Calculated properties

Ba4Zr3O10 (I4/mmm), Nb on Zr's site, site 2a at 0 0 0
functional: r2SCAN with HSE06 band edges
remark: further charges may be stable
number of unpaired electrons (q = +1): 0.00
number of unpaired electrons (q = 0): 1

BaBi2Sb (C2/m)
functional: r2SCAN+rVV10
intensity reflection coefficient at 450 nm: 55 %
intensity reflection coefficient at 550 nm: 53 %
intensity reflection coefficient at 633 nm: 55 %
intensity reflection coefficient at 650 nm: 56 %

MgAl<sub>2</sub>GeN<sub>4</sub> (No. 38)
functional: GGA-PBEsol
median optical transition energy E<sub>med</sub>: 7.491 eV

Hg<sub>3</sub>Be<sub>5</sub>S<sub>5</sub>Se<sub>3</sub> (No. 156)
functional: DFT-LDA
remark: doubtful: it includes the strain energy of another functional's geometry
heat of formation: -0.59 eV atom⁻¹

ussingite (Na<sub>2</sub>AlSi<sub>3</sub>O<sub>8</sub>(OH))
functional: r²SCAN
V<sub>zz</sub>(Al): -0.81 ×10²¹ V/m²
quadrupole asymmetry parameter for aluminum: 0.80
absolute value of the nuclear quadrupole coupling constant of aluminum: 2.88 MHz
frequency of the uppermost Al NQR line: 0.787 MHz
V<sub>zz</sub>(H): 1.67 ×10²¹ V/m²
quadrupole asymmetry parameter for hydrogen: 0.09

Tl2SeCl4Br2 (I4/mmm), -1.5% biaxial strain in the (001) plane
functional: SCAN
hole effective mass (harmonic mean over directions): 6.100 m_e

Rh<sub>2</sub>PdPtIn<sub>2</sub>Sb<sub>2</sub> (No. 6)
functional: r2SCAN+rVV10
net magnetization: 0.00 μB per atom

Rb<sub>2</sub>MgPu<sub>3</sub>O<sub>12</sub> (No. 166)
functional: r2SCAN shifted to the HSE06 gap
calculated optical absorption onset relative to E<sub>g</sub>: 0.03 eV
energy at which direct absorption first reaches 10 per micrometre: 2.70 eV
direct absorption coefficient at 589 nm: 0.00 per μm
ideal solar cell efficiency η (thickness L = 0.5 μm, direct absorption): 8.3 %

MgHfPd (No. 129), (001) facet
functional: r²SCAN
E<sub>vac</sub> − E<sub>F</sub>: 2.87 eV

Cu2InAlSe2S2 (P1)
functional: r2SCAN + spin-orbit coupling
remark: The undoped crystal's own electrons and holes change the coefficient by 10 μV/K or more up to 10¹⁸ per cm³ at 900 K, and the second set's often at heavier doping and lower temperature too. Those values hang on the gap, and on giving electrons and holes the same relaxation time. r2SCAN usually makes a gap too narrow. HSE06 gives these bands a gap of 1.71 eV
S (undoped, highest-σ direction, 600 K): -463 uV/K
S (undoped, highest-σ direction, 900 K): -349 uV/K
undoped Seebeck coefficient along the second-best conducting direction at 600 K: -601 uV/K
undoped Seebeck coefficient along the second-best conducting direction at 900 K: -404 uV/K
intrinsic thermopower along the third most conductive direction at 600 K: -644 uV/K
intrinsic thermopower along the third most conductive direction at 900 K: -400 uV/K

Ni<sub>4</sub>GeB (No. 15)
functional: r²SCAN
spectral width of the indefinite-permittivity range: 0.00 eV
mean imaginary part of the interband dielectric function from 800 to 2500 nm: 39

Fe<sub>14</sub>GaSi (No. 123)
functional: r²SCAN
mean atomic volume: 12.0 Å3/atom

UPa₂Na₂Se₆ (No. 12)
functional: r2SCAN+rVV10
Pa–Se nearest-neighbor distance: 2.88 Å
U–Se nearest-neighbor distance: 2.93 Å
Na–Se nearest-neighbor distance: 2.98 Å

BaAlPbH (No. 156)
functional: r2SCAN+rVV10
bulk modulus B: 41 GPa

Pd<sub>5</sub>AgAu<sub>12</sub> (No. 12)
functional: r²SCAN
Pd 4d partial density of states at the Fermi level per eV per Pd atom: 0.34
Ag 4d partial density of states at the Fermi level per eV per Ag atom: 0.041
Au 5d partial density of states at the Fermi level per eV per Au atom: 0.091

NbPt<sub>2</sub> (No. 227), on the lattice of NbCo2
functional: SG4
remark: without LO-TO splitting
highest-frequency Γ mode without LO–TO splitting: 513 cm-1

Cr<sub>3</sub>Hf<sub>2</sub>Ta<sub>3</sub>C<sub>8</sub> (No. 10)
functional: HSE
net magnetization: 0.47 μB per atom

SrPbBr<sub>4</sub> (No. 12)
functional: r2SCAN+rVV10
distance to the convex hull: 50 meV/atom
E<sub>coh</sub>: 3.52 eV atom⁻¹
ρ<sub>calc</sub>: 4.74 g/cm³
formation energy E<sub>f</sub> calculated with spin–orbit coupling (SOC): -1.640 eV atom⁻¹

Pt2Te (Cmcm)
functional: r2SCAN+rVV10
plasma energy ħω_p: 3.66 eV
√⟨v_F²⟩: 4.14 ×10⁵ m/s
resistivity–mean free path product (ρλ): 17.1 ×10⁻¹⁶ Ω m²
lowest free-carrier plasma energy: 2.88 eV
largest principal value of ω<sub>p</sub>: 4.26 eV
resistivity–mean free path product along the best axis: 12.6 ×10⁻¹⁶ Ω m²

Zn<sub>2</sub>Mo<sub>3</sub>O<sub>8</sub> (No. 186)
functional: r²SCAN
G-modulus: 75 GPa
elastic modulus: 198 GPa

RbKPdBr<sub>4</sub> (No. 47), +2.25% shear strain between [001] and [100]
functional: HSE
calculated E<sub>g</sub> (direct): 2.637 eV

P43212 Cu2S(101) on Cmc21 Sr2Nb2O7(010)
functional: r2SCAN+rVV10 with HSE06 band edges
valence band step from Sr<sub>2</sub>Nb<sub>2</sub>O<sub>7</sub> to Cu<sub>2</sub>S: 2.47 eV
conduction band step from Sr<sub>2</sub>Nb<sub>2</sub>O<sub>7</sub> to Cu<sub>2</sub>S: -0.26 eV

TiNi<sub>4</sub>Al<sub>3</sub> (No. 123)
functional: r²SCAN
remark: metallic, and in good metals electrons carry most of the heat
Pugh ratio (K/G): 2.16
longitudinal sound velocity: 6.80 km/s
sound velocity v<sub>T</sub> (shear mode): 3.63 km/s
average speed of sound: 4.06 km/s
θ<sub>D</sub>: 526 K
theoretical minimum κ<sub>L</sub>: 1.5 W/mK

InP(110) covered by PtSb
functional: r²SCAN
areal energy density of the interface: 0.25 J m⁻²